Computed values

When Ti2GeSi (Amm2) is calculated with DFT-r2SCAN, the ρ (I ∥ a) at 300 K is 22 micro-ohm cm, the b-axis resistivity at 300 K is 26 micro-ohm cm and the resistivity ρ<sub>c</sub> at T = 300 K is 30 micro-ohm cm.